First-principles data

r²SCAN+rVV10 predicts that LaYNiS5 [Cc] has a volume of the unit cell of 689.0 Å³ and a number of atoms in the cell of 32.

r2SCAN predicts that Ca2Ni12Si7 [P-6] has a unit cell volume (Z = 1) of 264.6 Å³.